orthorhombic MgGeN₂ (Pna2₁, orthorhombic), temperature: 300, mass of: Ge, mass: 28.1 by Boltzmann equation in r2SCAN+rVV10, with Ge's mass set to 28.1 → mean lattice thermal conductivity at 300 K by the Boltzmann equation in r2SCAN, with one element's mass changed 78.85 W/(m K), lattice thermal conductivity in its best direction at 300 K by the Boltzmann equation in r2SCAN, with one element's mass changed 80.37 W/(m K), lattice thermal conductivity in its worst direction at 300 K by the Boltzmann equation in r2SCAN, with one element's mass changed 77.92 W/(m K), ratio of the best direction's lattice thermal conductivity to the worst's at 300 K by the Boltzmann equation in r2SCAN, with one element's mass changed 1.03, mean lattice thermal conductivity with one isotope of each element at 300 K by the Boltzmann equation in r2SCAN, with one element's mass changed 85.23 W/(m K), mean width of the phonons, as a share of their frequency, at 300 K by the Boltzmann equation in r2SCAN, with one element's mass changed 0.35 %